r²SCAN gives YTi$_{4}$Mn$_{5}$ [P4/mmm, #123] (remark: doubtful: it includes the strain energy of another functional's geometry) a ΔH$_{f}$ of 0.00 eV per atom.

r2SCAN+U predicts that TiV$_{2}$O$_{4}$ [Fd$\bar{3}$m, #227] has a ΔH$_{f}$ of -2.69 eV per atom.

r2SCAN+D3(BJ) predicts that CuC$_{4}$P$_{3}$ [Ima2, #46] has a ΔH$_{f}$ of 0.88 eV per atom.

r2SCAN+rVV10 predicts that AgGaTeS [I2$_{1}$2$_{1}$2$_{1}$, #24] has a ΔH$_{f}$ of -0.43 eV per atom.

r²SCAN predicts that La$_{2}$Pd$_{5}$Sn$_{2}$ [P4/mmm, #123] has a ΔH$_{f}$ of -0.78 eV per atom.

r2SCAN+U gives MgGaTiO$_{4}$ [P4$_{1}$22, #91] a ΔH$_{f}$ of -2.82 eV per atom.

r²SCAN predicts that Na$_{3}$AlP$_{2}$ [Ibam, #72] has a ΔH$_{f}$ of -0.66 eV per atom.

PET-OMat-S (machine-learned potential) gives kesterite copper cadmium germanium sulfide a ΔH$_{f}$ of -0.40 eV per atom.

r²SCAN predicts that Pd$_{9}$AuBi$_{2}$ [P4/mmm, #123] has a ΔH$_{f}$ of -0.20 eV per atom.

r2SCAN+D3(BJ)-ATM+SOC gives Al$_{5}$N$_{3}$As$_{2}$ [C2, #5] a ΔH$_{f}$ of -0.96 eV per atom.

r2SCAN+U+rVV10 predicts that SrMnSnBr6 [P-31c] has a ΔH$_{f}$ of -1.44 eV per atom.

r²SCAN gives NiSbO$_{4}$ [I4$_{1}$md, #109] a ΔH$_{f}$ of -1.33 eV per atom.

r²SCAN gives NiRhPtZn [I$\bar{4}$m2, #119] a ΔH$_{f}$ of -0.29 eV per atom.

r²SCAN gives NaMnAs [P4/nmm, #129] a ΔH$_{f}$ of -0.69 eV per atom.

PBEsol predicts that CrFeCoSi [F-43m] has a ΔH$_{f}$ of -0.28 eV per atom.

PBEsol predicts that monoclinic LuNbS₄ [No. 15] has a ΔH$_{f}$ of -1.31 eV per atom.

r2SCAN+rVV10 predicts that AgSnAsTe3 [P21/m] has a ΔH$_{f}$ of -0.07 eV per atom.

r2SCAN+rVV10 gives C$_{10}$H$_{8}$N$_{2}$O$_{4}$Zn [P$\bar{1}$, #2] a ΔH$_{f}$ of -0.26 eV per atom.

r²SCAN gives Sr$_{8}$Rh$_{2}$P [C2/m, #12] a ΔH$_{f}$ of -0.34 eV per atom.

r²SCAN predicts that FeBe4Al [F-43m] has a ΔH$_{f}$ of -0.19 eV per atom.

r²SCAN predicts that TaPd$_{12}$ [Im$\bar{3}$, #204] has a ΔH$_{f}$ of -0.13 eV per atom.

rev-vdW-DF2 predicts that MgBeSnPbAs$_{4}$ [C2, #5] (remark: doubtful: it includes the strain energy of another functional's geometry) has a ΔH$_{f}$ of -0.13 eV per atom.

r2SCAN+U predicts that KNiPO$_{4}$ (potassium nickel phosphate) [R$\bar{3}$, #148] has a ΔH$_{f}$ of -2.23 eV per atom.

r²SCAN predicts that Sr$_{2}$Cu$_{3}$ZnAs$_{4}$ [P$\bar{4}$m2, #115] has a ΔH$_{f}$ of -0.64 eV per atom.

r²SCAN gives orthorhombic SrFeHf₂N₄ [No. 63] a ΔH$_{f}$ of -1.39 eV per atom.

PBEsol gives Ba$_{2}$LuAuO$_{6}$ [Fm$\bar{3}$m, #225] a ΔH$_{f}$ of -2.19 eV per atom.

rVV10 predicts that Y$_{4}$PNS$_{2}$ [P2/m, #10] (remark: doubtful: it includes the strain energy of another functional's geometry) has a ΔH$_{f}$ of -1.92 eV per atom.

PBEsol gives Ti4NbRu5 [P4/mmm] a ΔH$_{f}$ of -0.65 eV per atom.

r²SCAN gives Hf$_{3}$Mn$_{2}$In [Cmmm, #65] (remark: doubtful: a missing or small moment may come from starting with too little spin, or none) a ΔH$_{f}$ of 0.00 eV per atom.

r²SCAN predicts that YCoSi2 [P21/m] has a ΔH$_{f}$ of -0.75 eV per atom.

r2SCAN+rVV10 gives Sr3PtSb2 [Pnma] a ΔH$_{f}$ of -1.16 eV per atom.

LAK gives Mg$_{2}$AsN$_{3}$ [Cmc2$_{1}$, #36] (remark: doubtful: it includes the strain energy of another functional's geometry) a ΔH$_{f}$ of -0.68 eV per atom.